crystal	space group	theory	unit-cell volume [Å³]	number of formula units Z	volume per atom [Å³]
Sn2Pb2Se3Te	Pmmm, orthorhombic	PET-OMat-S (machine-learned potential)	242.2	1	30.28